Cd1 F4 Ra1 (space group #36) by r²SCAN → computed lowest direct energy gap with spin–orbit effects 4.79 eV
double perovskite Eu2HoTaO6 by r2SCAN and HSE06 → highest infrared-active longitudinal optical mode frequency 676 1/cm
Ba2 La1 Se5 Sn1 (space group #36) by r2SCAN+rVV10 → minimum tin–selenium bond distance d_min 2.56 Å, minimum lanthanum–selenium bond distance d_min 2.88 Å, minimum barium–selenium bond distance d_min 3.33 Å
Ag3 F7 Sn1 (space group #8) by r²SCAN → stiffness matrix element C46 2.0 GPa
BaSi4O9 (space group P-6c2) by r²SCAN (remark: signs depend on the cell's orientation) → lattice contribution to the linear electro-optic coefficient r22 -0.93 pm/V
Hf0.975Si0.025O2 (space group #14), disordered solid solution by HSE06 → computed band gap with SOC 5.68 eV, computed min. direct gap 5.78 eV
F8 Hg1 Li2 Mg1 (space group #65) by r²SCAN → Hg 5d electron count per atom (filled states) 9.3, occupied Hg 5d band center relative to the valence band maximum -5.70 eV, F 2p electron count per atom (filled states) 5.7, occupied F 2p band center relative to the valence band maximum -1.91 eV
Ca3 O12 Te2 Zn3 (space group #230), Ca vacancy by r2SCAN with HSE06 band edges → (2+/+) double donor level above the valence band 0.51 eV, (2+/+) double donor level below the conduction band 3.72 eV, (-/2-) double acceptor level above the valence band 1.74 eV, (-/2-) double acceptor level below the conduction band 2.49 eV
Cd2Fe(PO4)2 (space group P-1) by HSE06 → computed VBM–CBM gap 3.23 eV
CrTeBr (space group P3m1) by r2SCAN+rVV10 shifted to the HSE06 gap → zero-frequency electronic refractive index 2.76, high-frequency dielectric constant ε_∞ 7.61, n(589 nm) 3.33, static electronic birefringence 0.352, Δn(589 nm) 0.495, direct absorption edge (α = 1 μm⁻¹) 2.24 eV
Fe2 Si2 Y1 (space group #139), neutral Y vacancy, in the yttrium-rich limit by r²SCAN → defect formation energy (no ionic relaxation) 4.79 eV, ΔM_tot -1.5 Bohr magnetons
B2 YCd (space group #221) by r²SCAN → bulk modulus 62 GPa
V on InGaAs2(001) by r2SCAN with HSE06 band edges (remark: this method failed a lab check: a barrier's change between two contacts on one III–V crystal; this method failed a lab check: a barrier's change between two nitrides or other such compounds on Si or Ge) → p-SBH 0.52 eV
amorphous Ge-Se-As (31 at.% Se and 25 at.% As, balance Ge) by r2SCAN with HSE06's shift (remark: a learned potential made the glass) → n at 1550 nm 4.058
Pt3 Zr5 (space group #193) by r²SCAN → imaginary part of the interband dielectric function at 0.5 eV 61, imaginary part of the interband dielectric function at 0.75 eV 37, imaginary part of the interband dielectric function at 1 eV 33, imaginary part of the interband dielectric function at 1.25 eV 30, imaginary part of the interband dielectric function at 1.5 eV 24, imaginary part of the interband dielectric function at 2 eV 22
Rb2PdSSe (space group Imm2) by LDA (remark: doubtful) → m_h* (harmonic average over directions) 1.258 m₀
Cu2 Ge1 Hg1 Se3 Te1 (space group #8) by HSE06 → volume per atom 24.8 A^3/atom
BN (boron nitride) (space group #44) by a fit to the RPA's screening (on r2SCAN's bands) → range-separation parameter 1.33 Å⁻¹
V8O (space group C2/m) by r2SCAN+rVV10 → G 79 GPa, Young's modulus of elasticity 210 GPa
Li1 Pu1 S4 Sb1 (space group #74) by r2SCAN+rVV10 shifted to the HSE06 gap → zero-frequency electronic refractive index 2.89, high-frequency dielectric constant ε_∞ 8.34, n(589 nm) 2.74, static electronic birefringence 0.117, Δn(589 nm) 0.299, direct absorption edge (α = 1 μm⁻¹) 1.05 eV
Bi2TeS2 (space group R3m), S on Bi's site, site 3a at 0 0 0 by r2SCAN+rVV10 with HSE06 band edges → zero-phonon transition energy for hole capture by the q = 0 defect 0.70 eV, reorganization energy for hole capture by the q = 0 defect 0.35 eV, average phonon energy for hole capture in charge state 0 14 meV, lower limit on the Huang–Rhys factor for hole capture by a center of charge 0 24.7, classical barrier height E_b for nonradiative h⁺ capture at q = 0 0.09 eV, peak photon energy emitted if hole capture by the 0 charge state is radiative 0.35 eV
scheelite calcium tungstate, uniaxial strain ε = -3% along [001] by HSE06 → ⟨ε_⊥⟩ 0.739 %
Fm-3m Xe (111) on top of Pbam Ca2SnO4 (010) by r2SCAN+rVV10 → work per unit area to separate the interface into two free surfaces 0.220 J/m^2, shortest nearest-neighbour distance across the interface 3.35 Å, dipole-induced potential shift at the interface -0.0803 eV
FeNiP (space group P-62m) by PBEsol+DMFT → maximum dynamically screened moment of a d shell in the paramagnetic state 0.983 Bohr magnetons, max. instantaneous d moment 1.934 Bohr magnetons, quasiparticle mass enhancement 2.438